Compound	Symmetry	System	Theory	Remark	Result
sodium aluminum molybdenum oxide (NaAlMo2O8)	P-3m1, No. 164	-	r2SCAN meta-GGA	-	E_f -2.4 eV/atom
C13H13ClN2O2	P21, No. 4	-	r2SCAN+rVV10	-	Bader volume averaged over C sites 9.7 Å^3; Bader volume averaged over H sites 5.4 Å^3; Bader volume averaged over O sites 16.8 Å^3; Bader volume averaged over N sites 15.5 Å^3; Bader volume averaged over Cl sites 30.9 Å^3
Cd1 Ge2 Hg3 P8 Si2	C2, No. 5	-	vdW-DF-cx	doubtful: it includes the strain energy of another functional's geometry	E_f -0.1 eV/atom
yttrium copper silicide (Y3Cu11Si4)	P63/mmc, No. 194	-	r2SCAN meta-GGA	-	rigidity modulus 58.8 GPa; Young's modulus 153 GPa; Poisson's ratio ν 0.30; crystallographic density D_x 6.89 g/cc; modulus of hydrostatic compression 127 GPa; universal anisotropy factor A_U 0.08
intermetallic V5Ga5Al2	C2/m, No. 12	-	r2SCAN meta-GGA	-	magnetic moment 0.0 μ_B/atom
reidite (ZrSiO4)	I41/a	Zr on Si's site	r2SCAN with HSE06 band edges	-	transition level ε(+1/0) measured from the VBM 0.71 eV; transition level ε(+1/0) measured down from the CBM 5.27 eV
As1 Cd2 Na3 O6	C2/m, No. 12	point defect Vac_Cd	r2SCAN with HSE06 band edges	-	transition level ε(−1/−2) measured from the VBM 1.76 eV; transition level ε(−1/−2) measured down from the CBM 1.20 eV
largely disordered Ir3Lu on top of Al2O3, with 7 O/nm² at the interface	-	-	r2SCAN with HSE06 band edges	a learned potential made the glass; doubtful	φ_Bp 3.371 eV
Na2SrMnV2O8	P21/c	-	r2SCAN+U	-	d_NN(V–O) 1.68 Å; d_NN(Mn–O) 2.09 Å; d_NN(Na–O) 2.27 Å; d_NN(Sr–O) 2.53 Å
As1 Cl2 P1 Te2	Pm, No. 6	-	HISS+SOC	doubtful: it includes the strain energy of another functional's geometry	formation energy referenced to the P3m1 phases of TeAsCl and TePCl -45.64 meV atom⁻¹
hafnium nickel aluminum antimonide (Hf2Ni2AlSb)	I-42d, No. 122	-	r2SCAN meta-GGA	doubtful	m_h* (harmonic average over directions) 0.874 mₑ
intermetallic Sr3Ag2Au9	Immm, No. 71	-	r2SCAN meta-GGA	-	imaginary part of the interband dielectric function at 3 eV 7.2; imaginary part of the interband dielectric function at 5 eV 4.7
lanthanum platinum boride (LaPt4B)	P6/mmm, No. 191	-	r2SCAN meta-GGA	-	V/N 17 Å^3/atom
titanium nickel boride (TiNiB4)	P6/mmm, No. 191	-	r2SCAN meta-GGA	-	optical absorption per unit volume of a small spherical particle in water between 400 and 700 nm 16 μm²/μm³; optical absorption per unit volume of a small spherical particle in water between 700 and 1350 nm 5.6 μm²/μm³
rock-salt MgO	-	point defect Pd_i	DD-RSH-CAM	-	transition level ε(+3/+2) measured from the VBM 1.38 eV; transition level ε(+3/+2) measured down from the CBM 7.19 eV; transition level ε(+2/+1) measured from the VBM 3.31 eV; transition level ε(+2/+1) measured down from the CBM 5.26 eV; transition level ε(+1/0) measured from the VBM 4.39 eV; transition level ε(+1/0) measured down from the CBM 4.18 eV
intermetallic BaGa4Al3	P4/mmm, No. 123	-	PET-OMat-S (machine-learned potential)	-	elastic modulus C44 31.94 GPa; isotropic Poisson ratio (VRH) 0.293; longitudinal wave velocity of the polycrystalline aggregate 4.251 km s⁻¹; polycrystalline shear wave velocity 2.298 km s⁻¹; elastic Debye temperature θ_D 271.9 K
As1 Hf2 P1	P63/mmc, No. 194	-	r2SCAN meta-GGA	-	abs(C_Q) for As 2.32 MHz; position of the highest-frequency peak in the arsenic NQR spectrum 1.16 MHz; electric field gradient (EFG) V_zz at phosphorus nuclei 0.75 ×10²¹ V/m²; P quadrupolar asymmetry parameter η_Q 0.00
Cl4 Fe1 H1	P21/m, No. 11	-	r2SCAN+U+rVV10	-	energy above the convex hull 83 meV atom⁻¹; crystallographic density D_x 2.18 g/cc
intermetallic W2Rh5Pt	Amm2, No. 38	-	r2SCAN meta-GGA	-	second-order elastic constant C11 534 GPa; second-order elastic constant C12 220 GPa; second-order elastic constant C13 226 GPa; second-order elastic constant C22 496 GPa; second-order elastic constant C23 197 GPa; second-order elastic constant C33 486 GPa
Cs3Rb3ZnHg2Te3	Imm2	-	r2SCAN meta-GGA	-	ε_∞ (isotropic average) 5.560; static refractive index n(0) averaged over directions 2.358
intermetallic HfNbFe	Imma, No. 74	at the lattice parameters of TaNbFe	PET-OMat-S (machine-learned potential)	without LO-TO splitting	ω_max(Γ) 358 cm^-1
Tl4Nb2S11	P-1	(010) surface, ending in S over Tl, S, S, S, Nb and S, from the bulk band edges	r2SCAN+rVV10	-	surface ionization potential (IP) 5.0 eV
Fr1 H8 N3	C2221, No. 20	-	r2SCAN+rVV10	-	Bader volume averaged over Fr sites 38.1 Å^3; Bader volume averaged over N sites 19.0 Å^3; Bader volume averaged over H sites 4.4 Å^3
BaY2Si2O7F2	P-1	-	r2SCAN meta-GGA	-	n-type DOS effective mass 1.0 mₑ; effective conduction band density of states (300 K) 2.5e+19 cm^-3; splitting between the lowest and second-lowest conduction bands 0.25 eV; hole effective mass m_p* 10 mₑ; valence band DOS mass 7.9 mₑ; effective density of states in the valence band at room temperature 5.5e+20 cm^-3